At the HSE06 hybrid DFT level, a Lu self-interstitial (Luᵢ) in M-type lutetium orthotantalate shows a (+3/+2) CTL above the VBM of 3.91 eV, a (+3/+2) CTL below the CBM of 1.81 eV, a (+2/+1) CTL above the VBM of 4.23 eV, a (+2/+1) CTL below the CBM of 1.49 eV, a (+1/0) CTL above the VBM of 4.66 eV and a (+1/0) CTL below the CBM of 1.06 eV.
According to r2SCAN meta-GGA, L12 Pd₃V has a unit cell dimension a of 3.875 angstrom, a volumetric mass density of 10.57 g/cm³ and an average distance from each atom to its closest neighbor of 2.740 angstrom.
At the HSE06 hybrid DFT level, InAgCa in I4/mmm, no. 139 shows a density of states N(E) averaged over approximately EF ± 0.2 eV of 0.324 states/eV per atom.
At the r2SCAN meta-GGA level, VNiPt2 in I4/mmm shows a N(EF) of 0.79 per eV per atom.
At the r²SCAN with spin–orbit coupling level, CsNa(NO3)2 in C2/c shows an Eg (r2SCAN+SOC) of 3.88 eV.
According to HSE06 hybrid DFT, the (110) surface of Ni₃PtFe₂Mn₄ in P4mm, no. 99 (4.0 Å film) has a calculated VBM–CBM gap of 0.00 eV.
At the r²SCAN+rVV10 level, Tl₂SHBr in P2₁/m, no. 11 shows an electron effective mass along the b axis of 0.25 m_e, a me* at 9° from the ab-plane normal of 0.30 m_e and an effective electron mass at 9° to the a direction of 0.49 m_e.
According to r²SCAN+rVV10 with HSE06 band edges, I4mm BaSrTi2O6(100) [perovskite (110)] on F-43m GaAs(110) has a valence band offset Ev(BaSrTi₂O₆) − Ev(GaAs) of -3.36 eV and a conduction band offset Ec(BaSrTi₂O₆) − Ec(GaAs) of -1.36 eV.